crystal & space group & functional & remark & result \\
\hline
PbMn$_{2}$ & P6$_{3}$/mmc & r2SCAN & doubtful & unit cell volume 115.0 Å³; number of atoms in the cell 6 \\
Rh$_{3}$Pu & Pm-3m & PBEsol & - & unit cell volume 60.82 Å³; number of atoms in the cell 4 \\
Bi$_{16}$Al$_{31}$NiP$_{16}$ & C2 & r2SCAN+rVV10 & - & unit cell volume (128 atoms) 3228 Å³ \\
Bi2Ga2Al2O9 & Pbam & HSE06 & - & unit cell volume 372.6 Å³; number of atoms in the cell 30 \\
Cd8SeS3Te4 & P3m1 & PBEsol & - & unit cell volume (16 atoms) 477.4 Å³ \\
Al$_{5}$Ir$_{4}$ & I4/mmm & r2SCAN & - & unit cell volume (Z = 2) 246.1 Å³ \\
BiSn$_{4}$AsP & P2$_{1}$/m & PBEsol & - & unit cell volume (14 atoms) 360.8 Å³ \\
BiCaBO$_{4}$ & C2/m & PBEsol & - & unit cell volume 366.6 Å³; number of atoms in the cell 28 \\
Ba3SrTa2O9 & P63/m & PBEsol & - & unit cell volume 487.5 Å³; number of atoms in the cell 30 \\
witherite (BaCO3) & Pnma & optB88-vdW & - & unit cell volume 303.2 Å³; number of atoms in the cell 20 \\
Al$_{3}$Pt$_{2}$ & P-3m1 & MEAM (force field) & - & unit cell volume 81.16 Å³; number of formula units Z 1 \\
Sc2TiMnSi2 & P-4m2 & PET-OMat-S (machine-learned potential) & - & unit cell volume (Z = 1) 100.8 Å³; volume per atom 16.80 Å³ \\